Calculated properties

Formula & Theory & Remark & Maximum absolute site-resolved orbital moment m_orb [Bohr magnetons] \\
\hline
double perovskite BaNdMn₂O₆ & LDA+U+SOC & doubtful: the run may have ended in a false, metastable or unconverged electronic or spin state & 2.821 \\